Computed values

the Sc8RuAg2 (201) surface (No. 12) was studied in DFT-r2SCAN, where its γ_surf equals 1.26 J m⁻².
Within DFT-r2SCAN, BiRh3O6 (No. 65) (at 600 K) (remark: metallic, and in good metals electrons carry most of the heat; the lattice part leaves out scattering by electrons, so may be too high) is found to have a phononic part of the thermal conductivity for heat flow along the crystallographic a axis of 8.5 W m-1 K-1, a lattice thermal conductivity along the b axis of 8.4 W m-1 K-1 and a LTC along the c-axis of 9.1 W m-1 K-1.